Computed values

crystal, space group, functional, result
Ti2PdSb3, P-4m2, OFR2, cell volume 119.6 Å³; number of atoms in the cell 6
TiV₃Ga₂ intermetallic, "C2/m, #12", r²SCAN, cell volume (Z = 4) 348.5 Å³
barium copper selenide BaCu₄Se₄, "I4/m, #87", r²SCAN, cell volume 390.2 Å³; number of atoms in the cell 18
Mo2IrCu, P4mm, PET-OMat-S (machine-learned potential), cell volume (4 atoms) 58.37 Å³; volume per atom 14.59 Å³
chalcopyrite LiInTe2, I-42d, B3LYP, cell volume 557.0 Å³; number of atoms in the cell 16
cesium zinc phosphide Cs₄ZnP₂, "R3̄m, #166", HSE06, "cell volume (hexagonal axes, Z = 3) 917.5 Å³"
platinum silicide Pt₄Si, "P6₃/mmc, #194", r²SCAN, cell volume (Z = 2) 150.4 Å³
CuAl₃ intermetallic, "I4/mmm, #139", EAM (force field), cell volume 124.7 Å³; number of formula units Z 2
CaZn2N2, P-3m1, HSE06, cell volume 61.65 Å³; number of formula units Z 1; volume per atom 12.33 Å³
LuYFe₃Co intermetallic, "P6₃mc, #186", r²SCAN, cell volume 193.2 Å³; number of atoms in the cell 12
La₂Br₂Cl, "C2/m, #12", r2SCAN+rVV10, cell volume (Z = 4) 662.6 Å³
NbC, P63/mmc, PET-MAD-S 1.6 (machine-learned potential), cell volume 52.48 Å³; number of formula units Z 2
BaPd4B, Pnma, PBEsol, cell volume 404.1 Å³; number of atoms in the cell 24; volume per atom 16.84 Å³
magnesium cadmium mercury telluride MgCd₂HgTe₄, "I4̄, #82", MACE-MPA-0+D3(BJ) (machine-learned potential), cell volume 555.5 Å³; number of formula units Z 2; volume per atom 34.72 Å³
scandium vanadium oxide Sc₃VO₆, "R3, #146", PET-OMat-S (machine-learned potential), cell volume (hexagonal axes) 349.0 Å³; number of atoms in the cell 30
SiSn, "Imm2, #44", GFN1-xTB (tight binding), cell volume 229.2 Å³; number of formula units Z 4; volume per atom 28.65 Å³